{"formula": "Cu₄Ga₃AlSe₈", "sg": "P1, #1", "xc": "r2SCAN meta-GGA", "remark": "signs depend on the cell's orientation", "piezoelectric constant e21 [C m⁻²]": -0.01, "piezoelectric constant e22 [C m⁻²]": 0.01, "piezoelectric constant e23 [C m⁻²]": 0.00, "piezoelectric constant e24 [C m⁻²]": 0.01, "piezoelectric constant e25 [C m⁻²]": 0.02, "piezoelectric constant e26 [C m⁻²]": 0.01}
{"formula": "Ag₂HgSnS₄", "sg": "Pmn2₁, #31", "xc": "r2SCAN+rVV10 and r2SCAN", "remark": "signs depend on the cell's orientation", "piezoelectric constant e15 [C m⁻²]": 0.34, "piezoelectric constant e24 [C m⁻²]": 0.26, "piezoelectric constant e31 [C m⁻²]": 0.17, "piezoelectric constant e32 [C m⁻²]": 0.37, "piezoelectric constant e33 [C m⁻²]": -0.61}
{"formula": "europium calcium oxoborate", "sg": "Cm, #8", "xc": "r2SCAN and HSE06", "remark": "signs depend on the cell's orientation", "piezoelectric constant e31 [C m⁻²]": 0.45, "piezoelectric constant e32 [C m⁻²]": 0.53, "piezoelectric constant e33 [C m⁻²]": -0.03, "piezoelectric constant e35 [C m⁻²]": 0.09}
{"formula": "Ge3Te2Se", "sg": "P3m1", "xc": "r2SCAN+rVV10 and r2SCAN", "remark": "signs depend on the cell's orientation", "piezoelectric constant e15 [C m⁻²]": 2.96, "piezoelectric constant e22 [C m⁻²]": 1.11, "piezoelectric constant e31 [C m⁻²]": -0.12, "piezoelectric constant e33 [C m⁻²]": 2.07}
{"formula": "MgHgSeS", "sg": "R3m, #160", "xc": "r2SCAN+rVV10 and r2SCAN", "remark": "signs depend on the cell's orientation", "piezoelectric constant e15 [C m⁻²]": 0.10, "piezoelectric constant e22 [C m⁻²]": 0.36, "piezoelectric constant e31 [C m⁻²]": 0.23, "piezoelectric constant e33 [C m⁻²]": -0.44}
{"formula": "InAs3O9", "sg": "Cc", "xc": "r2SCAN meta-GGA", "remark": "signs depend on the cell's orientation", "piezoelectric constant e11 [C m⁻²]": -0.06, "piezoelectric constant e12 [C m⁻²]": -0.11, "piezoelectric constant e13 [C m⁻²]": -0.12, "piezoelectric constant e15 [C m⁻²]": -0.03, "piezoelectric constant e24 [C m⁻²]": 0.23, "piezoelectric constant e26 [C m⁻²]": 0.03}
{"formula": "silver indium ditelluride", "sg": "Pna2₁, #33", "xc": "r2SCAN+rVV10 and r2SCAN", "remark": "signs depend on the cell's orientation", "piezoelectric constant e15 [C m⁻²]": 0.06, "piezoelectric constant e24 [C m⁻²]": 0.06, "piezoelectric constant e31 [C m⁻²]": 0.10, "piezoelectric constant e32 [C m⁻²]": 0.10, "piezoelectric constant e33 [C m⁻²]": -0.11}
{"formula": "Au₃VSe₄", "sg": "P-43m, #215", "xc": "r2SCAN+rVV10 and r2SCAN", "remark": "signs depend on the cell's orientation", "piezoelectric constant e14 [C m⁻²]": -0.20}
{"formula": "CaBi₂MnO₆", "sg": "R3, #146", "xc": "r2SCAN+U and HSE06", "remark": "signs depend on the cell's orientation", "piezoelectric constant e11 [C m⁻²]": -1.97, "piezoelectric constant e14 [C m⁻²]": -1.68, "piezoelectric constant e15 [C m⁻²]": -2.28, "piezoelectric constant e22 [C m⁻²]": -1.73, "piezoelectric constant e31 [C m⁻²]": -2.17, "piezoelectric constant e33 [C m⁻²]": -2.17}
{"formula": "C₁₂H₆N₂O₄Pb", "sg": "Pmn2₁, #31", "xc": "r2SCAN+rVV10 and r2SCAN", "remark": "signs depend on the cell's orientation", "piezoelectric constant e15 [C m⁻²]": 0.00, "piezoelectric constant e24 [C m⁻²]": -0.03, "piezoelectric constant e31 [C m⁻²]": 0.31, "piezoelectric constant e32 [C m⁻²]": -0.14, "piezoelectric constant e33 [C m⁻²]": -0.13}
{"formula": "Ag₃(SO₄)F", "sg": "P-43m, #215", "xc": "r2SCAN meta-GGA", "remark": "signs depend on the cell's orientation", "piezoelectric constant e14 [C m⁻²]": 0.51}
{"formula": "Ba₂SmInSe₅", "sg": "Cmc2₁, #36", "xc": "r2SCAN+rVV10 and r2SCAN", "remark": "signs depend on the cell's orientation", "piezoelectric constant e15 [C m⁻²]": 0.04, "piezoelectric constant e24 [C m⁻²]": 0.14, "piezoelectric constant e31 [C m⁻²]": 0.00, "piezoelectric constant e32 [C m⁻²]": 0.26, "piezoelectric constant e33 [C m⁻²]": -0.01}
{"formula": "GaMoO₄", "sg": "I4₁md, #109", "xc": "r2SCAN+U and HSE06", "remark": "signs depend on the cell's orientation", "piezoelectric constant e15 [C m⁻²]": 0.07, "piezoelectric constant e31 [C m⁻²]": -0.54, "piezoelectric constant e33 [C m⁻²]": -2.25}
{"formula": "Ca₂ZnO₃", "sg": "Cmc2₁, #36", "xc": "r2SCAN meta-GGA", "remark": "signs depend on the cell's orientation", "piezoelectric constant e15 [C m⁻²]": 0.08, "piezoelectric constant e24 [C m⁻²]": 0.12, "piezoelectric constant e31 [C m⁻²]": 0.21, "piezoelectric constant e32 [C m⁻²]": 0.36, "piezoelectric constant e33 [C m⁻²]": -1.68}
{"formula": "Cu2ZnGeTe2S2", "sg": "C2", "xc": "r2SCAN meta-GGA", "remark": "signs depend on the cell's orientation", "piezoelectric constant e34 [C m⁻²]": -0.02, "piezoelectric constant e36 [C m⁻²]": -0.05}
{"formula": "ZnMnGa₄S₈", "sg": "C2, #5", "xc": "r2SCAN and HSE06", "remark": "signs depend on the cell's orientation", "piezoelectric constant e14 [C m⁻²]": 0.01, "piezoelectric constant e16 [C m⁻²]": 0.10, "piezoelectric constant e21 [C m⁻²]": 0.16, "piezoelectric constant e22 [C m⁻²]": 0.00, "piezoelectric constant e23 [C m⁻²]": -0.16, "piezoelectric constant e25 [C m⁻²]": -0.02}
{"formula": "SrCaCuO₃", "sg": "Imm2, #44", "xc": "r2SCAN and HSE06", "remark": "signs depend on the cell's orientation", "piezoelectric constant e15 [C m⁻²]": -0.23, "piezoelectric constant e24 [C m⁻²]": 0.39, "piezoelectric constant e31 [C m⁻²]": 0.14, "piezoelectric constant e32 [C m⁻²]": -0.21, "piezoelectric constant e33 [C m⁻²]": -0.30}